compound & symmetry & theory & remark & total spin moment [μB per formula unit] \\
\hline
HfTaTi2O8 & C2/m, monoclinic & DFT (PBEsol) & another spin order may be lower & 0.92 \\
TbMgSb & I4/mmm, tetragonal & r2SCAN+rVV10 & 4f moments left out & 0.00 \\
Ca2AlCoO5 & P1 & r2SCAN meta-GGA & not the ground state & 3.00 \\
SrO & P63/mmc, hexagonal & PBE0 & - & 0.00 \\
TcCo5In2 & I4/mmm, tetragonal & r2SCAN meta-GGA & - & 9.51 \\
pseudobrookite-type Sc2TiO5 & - & r2SCAN meta-GGA & - & 0.00 \\
Rb4CuNiF8 & I4/mcm, tetragonal & r2SCAN meta-GGA & another spin order may be lower & 3.00 \\
HfZrGe2 & Amm2, orthorhombic & r2SCAN meta-GGA & - & 0.00 \\
LiNb3O6 & P63/mcm, hexagonal & r2SCAN meta-GGA & - & 0.00 \\
Zn2SnGeP4 & I-4, tetragonal & r2SCAN meta-GGA & - & 0.00 \\
Hf4Tl2C3 & C2/m, monoclinic & r2SCAN meta-GGA & - & 0.00 \\
La2MgCoSn & P4/mmm, tetragonal & r2SCAN meta-GGA & - & 0.00 \\
1T-VS2 & - & LDA+SOC & - & 0.00 \\
Mn2Si & P63/mmc, hexagonal & r2SCAN meta-GGA & - & 6.04 \\
Ta2WC3 & Immm, orthorhombic & r2SCAN meta-GGA & - & 0.00 \\
La4Te3S & R-3m, rhombohedral & r2SCAN meta-GGA & - & 0.00 \\
Ce3Sn & Pm-3m, cubic & r2SCAN meta-GGA & - & 5.0 \\
Zr6Co2N & C2/m & r2SCAN meta-GGA & the magnetic order is undecided & 1.57 \\
CaV7O12 & Im-3 & PBEsol+SOC & another spin order may be lower & 13.00 \\
InVO4 & I41/a, tetragonal & r2SCAN meta-GGA & - & 0.00 \\
Li5Co9As7 & P-6, hexagonal & DFT (PBE) & - & 0.04 \\
ZnNpF6·3H2O & C2/c, monoclinic & r2SCAN+U & - & 0.00 \\
Cr2W2O9 & C2/c, monoclinic & r2SCAN meta-GGA & - & 0.00 \\
Tl2Cd3Te4 & Ibam, orthorhombic & r2SCAN+rVV10 & - & 0.00 \\